First-principles data

Calculations on tetragonal C2FeO6Rb [P-42_1m] with r²SCAN yield a total spin moment of 0.00 μB per formula unit. Calculations on monoclinic GeSnZr [C2/m] with r²SCAN yield a total spin moment of 0.00 μB per formula unit. Calculations on orthorhombic Ba3O [Cmme] with r²SCAN (remark: the magnetic order is undecided) yield a total spin moment of 0.47 μB per formula unit. With r²SCAN, we obtain for monoclinic O28Rb6Ta5V5 [Pm] a total spin moment of 0.00 μB per formula unit. Calculations on tetragonal CdMg4Se5 [I-4] with HSEsol yield a total spin moment of 0.00 μB per formula unit. With r²SCAN, we obtain for hexagonal AlN2Zr4 [P6_3/mmc] (remark: the magnetic order is undecided) a total spin moment of 0.55 μB per formula unit. With r²SCAN, we obtain for hexagonal HfU2 [P6/mmm] a total spin moment of 0.00 μB per formula unit. With r2SCAN+rVV10, we obtain for tetragonal AsCd2I [I-42d] a total spin moment of 0.00 μB per formula unit. With r²SCAN, we obtain for rhombohedral InKO8S2 [R-3] a total spin moment of 0.00 μB per formula unit. Calculations on Co4Pt5 [I4/mmm] with LDA+SOC yield a total spin moment of 8.50 μB per formula unit. Calculations on Cu17Hg7Ge7PS32 [P-42m] with r2SCANh yield a total spin moment of 0.00 μB per formula unit. Calculations on orthorhombic AsCuFeO5 [Pnnm] with r²SCAN yield a total spin moment of 0.00 μB per formula unit. Calculations on monoclinic NaNbO3 [Pc] with r²SCAN yield a total spin moment of 0.00 μB per formula unit. Calculations on rhombohedral As3Cr3Sc [R3m] with r2SCAN+rVV10 yield a total spin moment of 3.05 μB per formula unit. With r2SCAN+rVV10, we obtain for orthorhombic Li2O3Te [Cmc2_1] a total spin moment of 0.00 μB per formula unit. Calculations on orthorhombic AuGaTe2 [Ibam] with r²SCAN yield a total spin moment of 0.00 μB per formula unit.